Formula, Symmetry, Method, Remark, Result
rhombohedral FeTlO3, R-3, GGA-PBEsol, not the ground state, volume of the unit cell (hexagonal axes) 412.7 Å³; number of atoms in the cell 30; volume per atom 13.76 Å³
orthorhombic Ti2HfN3, Immm, optB88-vdW, -, unit cell volume (12 atoms) 123.9 Å³; volume per atom 10.33 Å³
hexagonal MgW2CoP4, P6_3/mmc, r²SCAN+rVV10, -, conventional cell volume (16 atoms) 232.5 Å³; volume per atom 14.53 Å³
hexagonal yttrium sulfide fluoride, -, r²SCAN, -, volume of the conventional unit cell 236.9 Å³; number of formula units Z 4
trigonal CoPtW2P4, P-3m1, SevenNet-0 (machine-learned potential), doubtful: it relaxed to a cell whose proportions differ from the given one's by over 8%, unit cell volume 117.2 Å³; number of formula units Z 1
monoclinic SrCaAgMg, P2_1/m, r²SCAN, -, unit-cell volume (8 atoms) 256.6 Å³
monoclinic PtNiSiGe, P2_1, PET-OMat-S (machine-learned potential), -, conventional cell volume (16 atoms) 233.9 Å³; volume per atom 14.62 Å³
monoclinic Sc6S5, C2/m, r²SCAN, -, volume of the conventional unit cell (Z = 2) 410.5 Å³; volume per atom 18.66 Å³
tetragonal Ti5Re3Cd2, P4mm, r²SCAN+rVV10, -, unit cell volume (Z = 1) 164.6 Å³
orthorhombic MgHfCuZn, Imm2, rev-vdW-DF2, doubtful: the cell isn't fully relaxed, unit-cell volume 133.5 Å³; number of atoms in the cell 8
monoclinic LiBa4CaSi8B4O28, Cm, PBE0, -, unit-cell volume 1230 Å³; number of atoms in the cell 92
tetragonal CsNa2BP2, I4/mmm, r²SCAN+rVV10, -, unit cell volume 322.6 Å³; number of atoms in the cell 12
trigonal boron monosulfide (BS), P-3m1, r²SCAN+rVV10, -, volume of the conventional unit cell 55.42 Å³; number of atoms in the cell 4
PtZr2Se3Te2S, Cm, r²SCAN+D3(BJ), -, cell volume (18 atoms) 480.5 Å³; volume per atom 26.70 Å³
AuTaTe3, Cmcm, GGA-PBE, -, cell volume 524.8 Å³; number of atoms in the cell 20
cubic Cr23C6, Fm-3m, r²SCAN+D3, -, volume of the unit cell (116 atoms) 1184 Å³
monoclinic MgVCl4, P2/m, r²SCAN+U, -, volume of the unit cell (12 atoms) 286.0 Å³
hexagonal FeNb3Se6, P6_322, r²SCAN, -, conventional cell volume 407.6 Å³; number of atoms in the cell 20
monoclinic Ta2W4C3N3, Cm, GGA-PBEsol, -, conventional cell volume (24 atoms) 249.1 Å³; volume per atom 10.38 Å³
orthorhombic MnRu, Imma, GGA-PBEsol, -, volume of the conventional unit cell 100.9 Å³; number of formula units Z 4
orthorhombic Rb4AuI3, Cmmm, CHGNet 0.3.0 (machine-learned potential), -, unit cell volume (Z = 2) 862.1 Å³
KNaLaTaO5, P4/nmm, r²SCAN, -, unit cell volume (Z = 2) 278.5 Å³
In4AlP3Sb2, Imm2, PET-OMat-S (machine-learned potential), -, cell volume 578.1 Å³; number of formula units Z 2; volume per atom 28.91 Å³
orthorhombic YNiSi2, Cmcm, r²SCAN, -, cell volume V 258.2 Å³; number of formula units Z 4
monoclinic In4As3PS8Se8, C2, PET-OMat-S+D3(BJ) (machine-learned potential), -, cell volume V (Z = 2) 1256 Å³
orthorhombic C2H8N6O2, Pna2_1, r²SCAN+rVV10, -, unit cell volume (72 atoms) 589.0 Å³
cubic HfAuCuIn, F-43m, r²SCAN, -, unit-cell volume 282.5 Å³; number of atoms in the cell 16; volume per atom 17.66 Å³
Rb3Ag3Sb2, R-3m, LDA, -, "cell volume (hexagonal axes, 24 atoms) 740.0 Å³; volume per atom 30.83 Å³"
filled skutterudite LaFe4Sb12, -, AM05, -, cell volume (34 atoms) 738.1 Å³
In10GaSn4, I4/m, r²SCAN, -, unit-cell volume (30 atoms) 889.2 Å³
WNbCSn, P-3m1, r²SCAN, -, cell volume V 122.4 Å³; number of atoms in the cell 8; volume per atom 15.30 Å³
hexagonal Y3RhAu2In3, P-62m, r²SCAN, -, unit cell volume (9 atoms) 199.9 Å³